First-principles data

When BaY2MgO5 (space group Immm) is calculated with HSE06 with spin-orbit coupling where it matters, at 300 K, the density-of-states mass of the electrons in HSE06 is 0.74 mₑ.

We ran HSE06 with spin-orbit coupling where it matters, at 300 K on indium(III) selenide (space group Cmc2_1) (carriers: electrons) and found that its density-of-states mass of the electrons in HSE06 is 0.64 mₑ.

We ran HSE06 with spin-orbit coupling where it matters, at 300 K on MgCdZn2Te4 (space group R3m) (carriers: both) and found that its density-of-states mass of the electrons in HSE06 is 0.13 mₑ and its density-of-states mass of the holes in HSE06 is 0.61 mₑ.

We ran HSE06 with spin-orbit coupling where it matters, at 300 K on cubic germanium telluride (space group Fm-3m) and found that its density-of-states mass of the electrons in HSE06 is 0.29 mₑ.